Calculated properties

compound, space group, method, result
AuAsTe4, C2/m, PBEsol, cell volume V 315.4 Å³; number of formula units Z 2; volume per atom 26.28 Å³
tetragonal VZn2Ge, "P4/mmm, no. 123", PBEsol, volume of the unit cell 55.02 Å³; number of formula units Z 1
Ag3Sc2InSe6, C2/m, optB88-vdW, unit cell volume (Z = 2) 665.4 Å³
orthorhombic Ir3PtSn4, "Pmn21, no. 31", LDA, unit cell volume (Z = 2) 304.0 Å³
Hf2ZrSn2S10, P-3m1, rev-vdW-DF2, cell volume 337.3 Å³; number of formula units Z 1
tetragonal Cd3SeTe2, "I-4m2, no. 119", r²SCAN+rVV10+SOC, volume of the unit cell 389.1 Å³; number of formula units Z 2
Ag2CuF4, C2/m, r²SCAN, cell volume V (14 atoms) 180.0 Å³
tetragonal ScMn2Ga4, "I4/mmm, no. 139", PBEsol, volume of the unit cell 201.6 Å³; number of atoms in the cell 14
orthorhombic Pd2B, "Pnnm, no. 58", r²SCAN-L, conventional cell volume (6 atoms) 77.64 Å³
trigonal Ga6Al2S9, "P3m1, no. 156", r²SCAN+rVV10, cell volume V 357.9 Å³; number of formula units Z 1; volume per atom 21.05 Å³
cubic Zr15Ni16Sn16Sb, "I-43m, no. 217", r²SCAN, cell volume V 1837 Å³; number of atoms in the cell 96
orthorhombic Mg2In5Sb7, "Imm2, no. 44", r²SCAN+rVV10, volume of the conventional unit cell 960.4 Å³; number of formula units Z 2
tetragonal Au2InSb, "P4/mmm, no. 123", rMS-RPBEl, unit cell volume 91.04 Å³; number of atoms in the cell 4; volume per atom 22.76 Å³
DyAgSe2, I41md, HSE06, cell volume V 397.3 Å³; number of atoms in the cell 16
Ti2TaAl, P4/mmm, PBEsol, volume of the conventional unit cell (4 atoms) 65.87 Å³; volume per atom 16.47 Å³
orthorhombic SrO2, "Immm, no. 71", vdW-DF3-opt2, cell volume V 90.60 Å³; number of formula units Z 2; volume per atom 15.10 Å³
SnGe6Si, I-4, r²SCAN, volume of the unit cell 380.7 Å³; number of formula units Z 2
monoclinic Hf4VCr2N7, "C2/m, no. 12", PBEsol, cell volume V (Z = 2) 292.1 Å³
tetragonal Ni2B, "I4/mcm, no. 140", LAK, unit cell volume 106.4 Å³; number of formula units Z 4; volume per atom 8.870 Å³
TaNbCo3Cu3, P-6m2, MACE-MPA-0 (machine-learned potential), unit-cell volume (Z = 1) 100.7 Å³
tetragonal SrAg2GaGe, "I4mm, no. 107", AM05, unit-cell volume (10 atoms) 210.5 Å³
Zn3CuO, Pm-3m, BEEF-vdW, volume of the unit cell 72.81 Å³; number of atoms in the cell 5
KAt, F-43m, PBEsol, unit cell volume 524.4 Å³; number of atoms in the cell 8; volume per atom 65.56 Å³
rhombohedral BiAsTeSeS, "R3m, no. 160", rev-vdW-DF2, cell volume V (hexagonal axes) 398.9 Å³; number of atoms in the cell 15; volume per atom 26.59 Å³
tetragonal Fe5Si, "P4/mmm, no. 123", r²SCAN+rVV10, unit-cell volume 68.53 Å³; number of atoms in the cell 6
orthorhombic Pt5PdGe2Si, "Amm2, no. 38", r²SCAN, conventional cell volume 271.5 Å³; number of formula units Z 2
AlB2-type TiB2, -, "PET-MAD (a learned potential that was trained on r²SCAN), at its own relaxed structure and not DFT's", unit cell volume (Z = 1) 25.62 Å³
rhombohedral Tl3GaF6, "R-3, no. 148", PBE, "unit cell volume (hexagonal axes, Z = 3) 576.3 Å³"
KTh2PaAs4, R-3m, r²SCAN, volume of the conventional unit cell (hexagonal axes) 700.8 Å³; number of atoms in the cell 24
trigonal TiNbWC3, "P3m1, no. 156", MACE-MPA-0 (machine-learned potential), cell volume 63.68 Å³; number of formula units Z 1
orthorhombic TlPb2IrO8, "Cmmm, no. 65", r²SCAN, cell volume V (Z = 2) 320.6 Å³
hexagonal TmNi2Sn, "P63/mmc, no. 194", r²SCAN, unit cell volume (Z = 4) 269.3 Å³; volume per atom 16.83 Å³